First-principles data

DFT (r2SCAN) run on SrYCd₄ (I4̄m2) finished: unit-cell volume = 339.1 Å³, number of atoms in the cell = 12
DFT (r2SCAN) run on Mn3NiAs4 (P2/m) finished: unit-cell volume (8 atoms) = 129.4 Å³, volume per atom = 16.18 Å³
DFT (r2SCAN) run on Rb₂AgIn₇ (P4̄m2) finished: unit-cell volume = 302.8 Å³, number of formula units Z = 1
DFT (r2SCAN) run on alpha-B (R-3m) finished: unit-cell volume (hexagonal axes) = 259.9 Å³, number of atoms in the cell = 36
DFT (LDA) run on PbSb2O6-type CaSb₂O₆ finished: unit-cell volume = 119.1 Å³, number of atoms in the cell = 9
DFT (r2SCAN) run on CaBi₂O₆ (P4₂/mnm) finished: unit-cell volume (18 atoms) = 254.0 Å³
hybrid DFT (HSE06) run on CuAg4Zn4 (I4/mmm) finished: unit-cell volume = 281.8 Å³, number of formula units Z = 2
DFT (r2SCAN) run on SiO₂ (P6₃22) finished: unit-cell volume (12 atoms) = 188.1 Å³
DFT (r2SCAN) run on Nb2Fe3Si (P63/mmc) finished: unit-cell volume (12 atoms) = 160.6 Å³, volume per atom = 13.38 Å³
BLYP run on LaNiO6Br (P312) (remark: not the ground state; doubtful) finished: unit-cell volume (9 atoms) = 125.7 Å³, volume per atom = 13.96 Å³
PBE0 run on AlB2-type VB2 (P6/mmm) finished: unit-cell volume = 22.80 Å³, number of atoms in the cell = 3, volume per atom = 7.600 Å³
r2SCAN+rVV10 run on Rb3Bi3UTe8 (R-3m) finished: unit-cell volume (hexagonal axes, Z = 3) = 1816 Å³, volume per atom = 40.35 Å³